DFT results

[r2SCAN shifted to the HSE06 gap] caesium metaphosphate (CsPO3) (space group P21/c): photon energy at which the direct absorption coefficient reaches 1 μm⁻¹ = 7.74 eV, calculated onset energy in excess of the band gap Eg = 0.62 eV, photon energy at which the direct absorption coefficient reaches 10 μm⁻¹ = 8.81 eV, coefficient of direct absorption for 589 nm light = 0.00 per μm, photovoltaic efficiency limit of a 0.5 μm film from direct optical transitions = 0.0 %
[r²SCAN] magnesium rhodium hydride Mg2RhH5 (space group P4/nmm): E_hull = 0.0 meV per atom, energy of cohesion = 2.95 eV per atom, volumetric mass density = 3.65 g/cm3
[r²SCAN] scandium indium nitride Sc2InN3 (space group P-3m1), uniaxial [0001] strain of +1%, laterally clamped: average nearest-neighbor distance ⟨dNN⟩ = 2.273 angstrom, shortest In–neighbor distance in the first coordination shell = 2.327 angstrom, maximum distance from In to its first-shell neighbors = 2.327 angstrom
[r²SCAN] NaCo12Ni8InGaB6 (space group F-43m): largest local moment = 1.64 μ_B, magnetisation μ0M = 0.81 T, unsigned degree of spin polarisation at EF = 44 %, ferromagnetic stabilization energy relative to the lowest competing magnetic order = 41 meV per magnetic atom